Computed values

FePd3Ga4 in No. 146, double counting: fixed, bands: pbesol, kelvin: 600
functional: PBEsol+DMFT at 600 K with a fixed double counting, paramagnetic
band gap of the paramagnetic state from DMFT: 0.0 eV
DMFT quasiparticle mass enhancement m*/mb: 2.58
coefficient of the T-linear electronic heat capacity per formula unit in DMFT: 32.6 mJ/(mol K²)
maximum persistent local moment μ_loc (one Cartesian component, paramagnetic DMFT): 1.60 μB
highest DMFT-calculated instantaneous local moment along the quantization axis: 2.20 μB